DFT results

When Nd3CuGeS7 [P63] is calculated with r2SCAN meta-GGA, the powder d is 3.68 pm/V, the largest d with pump and harmonic polarised alike is 4.29 pm/V and the Miller ratio is 0.017 pm/V. We ran r2SCAN+rVV10 on P63/mmc NbSe2(0001) on R-3 Te4O9(0001) and found that its shortest distance across is 3.26 Å and its interface dipole is 0.0629 eV. We ran r2SCAN meta-GGA on Mg5In4 [I4/mmm] and found that its energy of formation is -0.1 eV/atom. We ran r2SCAN+rVV10 on PdC10N2H8I2Cl2 [P-1] and found that its distance to the next valence band is 0.34 eV. We ran PBE0 on the Mg_Al–N_O center in theta-alumina and found that its transition level above valence band (+2/+1) is 1.08 eV, its transition level above valence band (+1/0) is 1.92 eV, its transition level above valence band (0/-1) is 2.30 eV and its transition level above valence band (-1/-2) is 3.81 eV. When MnFe4Ir15 [P4/mmm] is calculated with r2SCAN meta-GGA, the volume is 14 Å³/atom. When free holes in Ag3Bi3TiS8 [R-3m] is calculated with r2SCAN + SOC (remark: The undoped crystal's own electrons and holes change the coefficient by 10 μV/K or more up to 10¹⁸ per cm³ at 600 K and up to 10¹⁹ at 900 K, and the second set's often at heavier doping and lower temperature too. Those values hang on the gap, and on giving electrons and holes the same relaxation time. r2SCAN usually makes a gap too narrow. HSE06 gives these bands a gap of 0.89 eV), the highest power factor over relaxation time (with a coefficient of at least 100 microvolt per K, 300 K) is 11 ×10¹⁰ W/(m K² s). We ran r2SCAN+rVV10 on Pbam PbZrO3(001)/I-42d ZnSiAs2(101) and found that its work of separation is 0.549 J/m², its shortest distance across is 2.06 Å and its interface dipole is -0.934 eV. We ran r2SCAN meta-GGA on Nb4Au2CN [P-3m1] and found that its interband ε2 (0.5 eV) is 46, its interband ε2 (0.75 eV) is 26, its interband ε2 (1 eV) is 24, its interband ε2 (1.25 eV) is 27, its interband ε2 (1.5 eV) is 31 and its interband ε2 (2 eV) is 24. When ZnPuCl6 [P-31m] is calculated with HSE06 hybrid DFT, the calculated least direct gap is 2.66 eV. When Ca3Mg2Al7 [C2/m] is calculated with HSEsol, the density of states within about 0.4 eV of the Fermi level is 0.356 states/eV per atom. We ran r2SCAN+rVV10 and r2SCAN on GaSeF [Pnnm] and found that its strongest infrared line is 237 cm-1, its strongest infrared line's intensity is 153 km/mol, its total infrared intensity is 683 km/mol and its highest polar longitudinal frequency is 640 cm-1. We ran r2SCAN+rVV10 on the SrGaSi(11-20) surface [P-6m2] (10.4-Å-thick slab) and found that its density of states within about 0.2 eV of the Fermi level is 0.367 states/eV per atom. We ran r2SCAN meta-GGA on Sr2Ag17 [R-3m] and found that its electrons per atom (filled shells, Ag 4d) is 9.9 and its band centre from the Fermi level (filled shells, Ag 4d) is -4.84 eV. When Bi2(O2)F6 [P21/c] is calculated with r2SCAN meta-GGA, the quadrupole coupling size (O) is 8.71 MHz and the highest NQR line (O) is 2.61 MHz. When free holes in Li3Sc(BO3)2 [P21/c] is calculated with r2SCAN + SOC, the Seebeck coefficient at 900 K (doping 1e+18 per cm³) is 826 μV/K, the Seebeck coefficient at 900 K (doping 1e+19 per cm³) is 628 μV/K, the Seebeck coefficient at 900 K (doping 1e+20 per cm³) is 429 μV/K and the Seebeck coefficient at 900 K (doping 1e+21 per cm³) is 232 μV/K.